Calculated properties

Q: What does DFT (r2SCAN) give for SnGa2ZnSr (space group Imm2)?
A: The EFG tensor eigenvalue Vzz for Sr is 1.52 ×10²¹ V/m², the quadrupole asymmetry parameter for strontium is 0.20, the abs(CQ) for Sr is 11.2 MHz, the highest ν_NQR(Sr) is 1.87 MHz, the EFG tensor eigenvalue Vzz for Zn is -2.87 ×10²¹ V/m² and the quadrupole asymmetry parameter for zinc is 0.13.

Task: estimate the DFT (r2SCAN) result for GaNi4La2Ge3 (space group P-4m2).
Answer: EFG tensor eigenvalue Vzz for La 4.53 ×10²¹ V/m², quadrupole asymmetry parameter for lanthanum 0.40, abs(CQ) for La 22.6 MHz, highest ν_NQR(La) 4.76 MHz, EFG tensor eigenvalue Vzz for Ga -5.55 ×10²¹ V/m² and quadrupole asymmetry parameter for gallium 0.00

Task: estimate the r²SCAN+rVV10 result for Fr2NbBr4Cl2 (space group I4/mmm).
Answer: EFG tensor eigenvalue Vzz for Br 18.3 ×10²¹ V/m², quadrupole asymmetry parameter for bromine 0.49, abs(CQ) for Br 136 MHz, highest ν_NQR(Br) 70.9 MHz, EFG tensor eigenvalue Vzz for Cl 5.72 ×10²¹ V/m² and quadrupole asymmetry parameter for chlorine 0.00

Task: estimate the DFT (r2SCAN) result for SrLa2MgIr (space group P4/mmm).
Answer: EFG tensor eigenvalue Vzz for Sr -1.43 ×10²¹ V/m², quadrupole asymmetry parameter for strontium 0.00, abs(CQ) for Sr 10.5 MHz and highest ν_NQR(Sr) 1.75 MHz

Task: estimate the r²SCAN+rVV10 result for C13H18ClNO (space group P-1).
Answer: EFG tensor eigenvalue Vzz for O -14.3 ×10²¹ V/m², quadrupole asymmetry parameter for oxygen 0.19, abs(CQ) for O 8.87 MHz, highest ν_NQR(O) 2.64 MHz, EFG tensor eigenvalue Vzz for N -13.4 ×10²¹ V/m² and quadrupole asymmetry parameter for nitrogen 0.68

Q: What does r²SCAN+U+rVV10 give for CrSr2Cl6 (space group P21/c)?
A: The EFG tensor eigenvalue Vzz for Sr is -2.69 ×10²¹ V/m², the quadrupole asymmetry parameter for strontium is 0.76, the abs(CQ) for Sr is 19.9 MHz, the highest ν_NQR(Sr) is 3.15 MHz, the EFG tensor eigenvalue Vzz for Cr is -6.84 ×10²¹ V/m² and the quadrupole asymmetry parameter for chromium is 0.26.

Q: What does DFT (r2SCAN) give for BaPd8As4 (space group I4/m)?
A: The EFG tensor eigenvalue Vzz for Ba is 8.11 ×10²¹ V/m², the quadrupole asymmetry parameter for barium is 0.00, the abs(CQ) for Ba is 46.3 MHz, the highest ν_NQR(Ba) is 23.1 MHz, the EFG tensor eigenvalue Vzz for As is -5.85 ×10²¹ V/m² and the quadrupole asymmetry parameter for arsenic is 0.54.

Task: estimate the r²SCAN+rVV10 result for C10H8CdN6Se2 (space group P21/c).
Answer: EFG tensor eigenvalue Vzz for Cd 7.80 ×10²¹ V/m², quadrupole asymmetry parameter for cadmium 0.53, EFG tensor eigenvalue Vzz for Se 55.2 ×10²¹ V/m² and quadrupole asymmetry parameter for selenium 0.20

Task: estimate the DFT (r2SCAN) result for ScHf2Rh5 (space group Pbam).
Answer: EFG tensor eigenvalue Vzz for Sc -1.42 ×10²¹ V/m², quadrupole asymmetry parameter for scandium 0.54, abs(CQ) for Sc 7.55 MHz, highest ν_NQR(Sc) 1.57 MHz, EFG tensor eigenvalue Vzz for Hf -2.42 ×10²¹ V/m² and quadrupole asymmetry parameter for hafnium 0.59

Task: estimate the DFT (r2SCAN) result for ordered Sr0.25Ca0.75TiO3 (space group Pm).
Answer: EFG tensor eigenvalue Vzz for Sr -3.61 ×10²¹ V/m², quadrupole asymmetry parameter for strontium 0.83, abs(CQ) for Sr 26.6 MHz and highest ν_NQR(Sr) 4.18 MHz

Q: What does r²SCAN+rVV10 give for Ca3PI3 (space group I4132)?
A: The EFG tensor eigenvalue Vzz for Ca is -1.25 ×10²¹ V/m², the quadrupole asymmetry parameter for calcium is 0.90, the abs(CQ) for Ca is 1.23 MHz, the highest ν_NQR(Ca) is 0.241 MHz, the EFG tensor eigenvalue Vzz for P is -0.056 ×10²¹ V/m² and the quadrupole asymmetry parameter for phosphorus is 0.00.

Q: What does DFT (r2SCAN) give for KCsPoO3 (space group P-3m1)?
A: The EFG tensor eigenvalue Vzz for Cs is 2.60 ×10²¹ V/m², the quadrupole asymmetry parameter for cesium is 0.00, the abs(CQ) for Cs is 0.216 MHz, the highest ν_NQR(Cs) is 0.046 MHz, the EFG tensor eigenvalue Vzz for Po is -63.4 ×10²¹ V/m² and the quadrupole asymmetry parameter for polonium is 0.00.

Task: estimate the DFT (r2SCAN) result for AlCo2Mg3La2 (space group Cm).
Answer: EFG tensor eigenvalue Vzz for Al 1.07 ×10²¹ V/m², quadrupole asymmetry parameter for aluminum 0.79, abs(CQ) for Al 3.80 MHz and highest ν_NQR(Al) 1.04 MHz

Q: What does DFT (r2SCAN) give for PbCuCe (space group P63/mmc)?
A: The EFG tensor eigenvalue Vzz for Cu is 5.09 ×10²¹ V/m², the quadrupole asymmetry parameter for copper is 0.00, the abs(CQ) for Cu is 27.1 MHz and the highest ν_NQR(Cu) is 13.5 MHz.

Q: What does r²SCAN+rVV10 give for C8H12ClN3O (space group P-1)?
A: The EFG tensor eigenvalue Vzz for O is 16.7 ×10²¹ V/m², the quadrupole asymmetry parameter for oxygen is 0.75, the abs(CQ) for O is 10.4 MHz, the highest ν_NQR(O) is 2.86 MHz, the EFG tensor eigenvalue Vzz for Cl is -3.19 ×10²¹ V/m² and the quadrupole asymmetry parameter for chlorine is 0.28.

Q: What does r²SCAN+U give for CdCu2BaF8 (space group I422)?
A: The EFG tensor eigenvalue Vzz for Ba is 12.4 ×10²¹ V/m², the quadrupole asymmetry parameter for barium is 0.00, the abs(CQ) for Ba is 71.0 MHz, the highest ν_NQR(Ba) is 35.5 MHz, the EFG tensor eigenvalue Vzz for Cu is -15.3 ×10²¹ V/m² and the quadrupole asymmetry parameter for copper is 0.05.